{"formula": "WMo2O6", "sg": "P-31m", "case": "carriers: both", "xc": "HSE06", "remark": "without spin-orbit coupling", "m_e* (HSE06, lightest direction) [m_e]": 1.37, "effective mass m* of electrons along the axis of largest mass from the HSE06 hybrid functional [m_e]": 2.11, "assured electron DOS mass m_de calculated with the HSE06 hybrid functional [m_e]": 4.47, "electron Fermi-surface complexity factor calculated with the HSE06 hybrid functional": 4.9, "assured electron Fermi-surface complexity factor N_v*K* at the HSE06 level": 4.9, "HSE06 minimum direct CB1–CB2 splitting near the CBM [eV]": 0.00}